At the r²SCAN+rVV10 level, BiHgPSr2 in P21/m, #11 shows a solar absorptance of an opaque sample of 61 %, a fraction of daylight transmitted by a 10-nm-thick film of 30 %, a hyperbolic bandwidth of 0.00 eV and an average imaginary part of the interband relative permittivity (800–2500 nm) of 3.8.
According to r²SCAN+rVV10, Sb4Se3 in R-3m, #166 has a solar absorptance of an opaque sample of 44 %, a fraction of daylight transmitted by a 10-nm-thick film of 11 %, a hyperbolic bandwidth of 0.00 eV and an average imaginary part of the interband relative permittivity (800–2500 nm) of 22.
At the r²SCAN level, BiRhSb in P21/c, #14 shows a solar absorptance of an opaque sample of 45 %, a fraction of daylight transmitted by a 10-nm-thick film of 15 %, a hyperbolic bandwidth of 0.00 eV and an average imaginary part of the interband relative permittivity (800–2500 nm) of 29.